With LDA (VWN), we obtain for MnAu2 [I4/mmm] a total spin moment of 3.99 μB per formula unit.